Calculations on Tl2NiAs2O6 [P-1] with hybrid DFT (HSE06) yield a calculated band gap of 3.28 eV.

With DFT (r2SCAN), we obtain for La2CuGa3Al4 [P-4m2] an energy of formation of -0.53 eV per atom.

With r²SCAN shifted to the HSE06 gap, we obtain for Li5USe5 [C2/m] a calculated onset above band gap of 0.07 eV, an onset of direct absorption at 10 per μm of 2.09 eV, a direct absorption at 589 nm of 12 per μm and an efficiency of an ideal solar cell 0.5 μm thick by direct absorption of 21.9 %.

With r²SCAN+rVV10 with HSE06 band edges, we obtain for C2/m Al2O3(100) on Pnnm RuAs2(010) a valence offset (film less substrate) of -1.10 eV and a conduction offset (film less substrate) of 4.54 eV.

Calculations on Mo2Al [P63/mmc] with SevenNet-l3i5 (machine-learned potential) yield a bulk modulus of 200 GPa.

Calculations on HfSe [Cmcm] with LAK (remark: doubtful: it includes the strain energy of another functional's geometry) yield an energy of formation of -0.99 eV per atom.

With PET-MAD-S 1.6+D3(BJ) (machine-learned potential), we obtain for Na2MgBrClI2 [Immm] (remark: without LO-TO splitting) a top optical phonon of 362 cm⁻¹.

Calculations on YBiIrO6 [P-31c] with DFT (r2SCAN) yield a volume of 13.9 Å³ per atom.

With DFT (r2SCAN), we obtain for BiGaGeO5 [C2/c] an energy above hull of 39 meV/atom, a cohesive energy of 4.64 eV/atom, a density of 7.33 g/cm³ and a formation energy with spin-orbit coupling of -1.672 eV/atom.

Calculations on Rb2RuO2F4 [C2/m] with DFT (r2SCAN) yield an electrons per atom (filled shells, Rb 4p) of 6.0, a band centre from the valence band top (filled shells, Rb 4p) of -8.64 eV, an electrons per atom (filled shells, Ru 4d) of 5.4, a band centre from the valence band top (filled shells, Ru 4d) of -4.40 eV, an electrons per atom (filled shells, O 2p) of 4.5 and a band centre from the valence band top (filled shells, O 2p) of -2.89 eV.

Calculations on ordered SnS1.5Se0.5 [C2/m] with HSE12s yield a calculated band gap of 1.42 eV.

Calculations on GeTeSe [Immm] with r²SCAN+rVV10 yield a resistivity times mean free path along worst axis of 102 ×10⁻¹⁶ Ω m².

Calculations on BaMg4Sn3 [P4/mmm] with DFT (r2SCAN) yield a nearest neighbours (Sn–Sn) of 2.88 Å, a nearest neighbours (Mg–Sn) of 2.91 Å and a nearest neighbours (Ba–Sn) of 3.75 Å.

Calculations on CsRu2P2 [I4/mmm] with DFT (PBEsol) yield an elastic constant C33 of 56.13 GPa, an elastic constant C44 of 21.72 GPa, a Poisson's ratio (Hill average) of 0.245, a longitudinal speed of sound in a polycrystal of 4.138 km/s, a transverse speed of sound in a polycrystal of 2.404 km/s and an elastic Debye temperature of 283.0 K.

With DFT (r2SCAN), we obtain for Pd2CrSe2 [Ibam] a states at the Fermi level per eV per atom of its element (Pd 4d) of 0.25, a states at the Fermi level per eV per atom of its element (Cr 3d) of 0.44 and a states at the Fermi level per eV per atom of its element (Se 4p) of 0.23.

Calculations on BaB2S4 [P21/c] (temp. 600 K) with DFT (r2SCAN) yield a median free path (heat carriers) of 12 nm, a median speed (heat carriers) of 2.2 km/s and a median lifetime (heat carriers) of 5.7 ps.